DFT results

Formula & Symmetry & Method & Result \\
\hline
Zr5Te6(11-20) deposited on SiO2(110) (I-42d) & - & r²SCAN+rVV10 & shortest distance across 1.93 Å \\
Sc8N5 & R-3m & r2SCAN & width of hyperbolic range 0.08 eV; mean interband ε2 from 800 to 2500 nm 19 \\